| crystal | space group | functional | result |
|---|---|---|---|
| InBP2 | R3m, no. 160 | PET-MAD-S 1.6 (machine-learned potential) | conventional cell volume (hexagonal axes) 217.9 Å³; number of formula units Z 3 |
| NaLiSiO3 | P2_1, no. 4 | r²SCAN | conventional cell volume (Z = 2) 133.3 Å³ |